Computed values

Cr1 Ni4 Pt7 (P-1) | r²SCAN | magnitude of the Cr spin magnetic moment with spin-orbit coupling 3.05 μ_B | magnitude of the Ni spin magnetic moment with spin-orbit coupling 0.88 μ_B | magnitude of the Pt spin magnetic moment with spin-orbit coupling 0.27 μ_B | net spin magnetisation including spin-orbit coupling 1.80 μB per formula unit
Cs1 Cu1 F6 Pb1 (C2/m) | r2SCAN+U | magnitude of the Cu spin magnetic moment with spin-orbit coupling 0.78 μ_B
Np2 Pu1 S6 (Immm) | r²SCAN | magnitude of the Np spin magnetic moment with spin-orbit coupling 2.80 μ_B | magnitude of the Pu spin magnetic moment with spin-orbit coupling 3.96 μ_B | net spin magnetisation including spin-orbit coupling 9.61 μB per formula unit
Gd4 Se4 Te3 (C2/m) | r2SCAN+rVV10 | magnitude of the Gd spin magnetic moment with spin-orbit coupling 6.97 μ_B
F12 Hg1 K2 Zn3 (C2/m) | r²SCAN | magnitude of the Hg spin magnetic moment with spin-orbit coupling 0.27 μ_B | net spin magnetisation including spin-orbit coupling 1.84 μB per formula unit
GeMoTe6 (C2/m) | r2SCAN+rVV10 | magnitude of the Mo spin magnetic moment with spin-orbit coupling 0.90 μ_B | net spin magnetisation including spin-orbit coupling 1.08 μB per formula unit
TlSrPuCl6 (P-31c) | r2SCAN+U | magnitude of the Pu spin magnetic moment with spin-orbit coupling 4.56 μ_B | net spin magnetisation including spin-orbit coupling 4.86 μB per formula unit
O5 Pu1 V1 (C2/c) | r2SCAN+U | magnitude of the Pu spin magnetic moment with spin-orbit coupling 2.53 μ_B | net spin magnetisation including spin-orbit coupling 2.85 μB per formula unit
F8 Pb2 Tc1 (C2/m) | r²SCAN | magnitude of the Tc spin magnetic moment with spin-orbit coupling 1.70 μ_B
K3 Sc1 Se6 U2 (C2/m) | r2SCAN+rVV10 | magnitude of the U spin magnetic moment with spin-orbit coupling 2.48 μ_B | net spin magnetisation including spin-orbit coupling 5.77 μB per formula unit
Al1 Hf3 Mn8 (P3m1) | r²SCAN | magnitude of the Hf spin magnetic moment with spin-orbit coupling 0.19 μ_B
In2AmTe4 (Cccm) | r2SCAN+rVV10 | magnitude of the Am spin magnetic moment with spin-orbit coupling 6.51 μ_B